{"compound": "CCr2Rh", "space_group": "R3m", "method": "r2SCAN", "DOS at the Fermi level [per eV per atom]": 0.82}
{"compound": "Al2CrO5", "space_group": "C2/c", "system": "300 K", "method": "r²SCAN+U", "median MFP of heat-carrying phonons [nm]": 46, "median speed of heat-carrying phonons [km s⁻¹]": 5.1, "median lifetime of heat-carrying phonons [ps]": 7.5}
{"compound": "K2CuMgBr5", "space_group": "Cmc21", "method": "r²SCAN+rVV10", "electron effective mass m* [m0]": 0.33}
{"compound": "CdClSbSe2", "space_group": "C2/m", "method": "r²SCAN+rVV10", "energy above the hull (EAH) [meV/atom]": 12, "E_coh [eV atom⁻¹]": 2.87, "density [g/cm³]": 5.42, "formation energy E_f calculated with spin–orbit coupling (SOC) [eV atom⁻¹]": -0.701}
{"compound": "GaNSc2", "space_group": "R-3m", "method": "r2SCAN", "modulus of rigidity (G) [GPa]": 77.3, "Young's modulus (Y) [GPa]": 190, "Poisson ratio (ν)": 0.23, "density [g/cm³]": 4.61, "bulk modulus (K) [GPa]": 117, "universal anisotropy factor A_U": 0.53}
{"compound": "Ca3RuGa3Ge2", "space_group": "P-62m", "method": "r2SCAN", "nearest-neighbour bond length d(Ru–Ga) [Å]": 2.69, "nearest-neighbour bond length d(Ga–Ge) [Å]": 2.73, "nearest-neighbour bond length d(Ca–Ru) [Å]": 2.88}
{"compound": "Ge2LaNi2Y", "space_group": "P-3m1", "method": "r2SCAN", "absorption cross section per unit volume of a small sphere in water from 400 to 700 nm [μm²/μm³]": 27, "absorption cross section per unit volume of a small sphere in water from 700 to 1350 nm [μm²/μm³]": 5.6}
{"compound": "FeMoPt2", "space_group": "P4/mmm", "method": "r2SCAN", "bulk elastic modulus [GPa]": 247}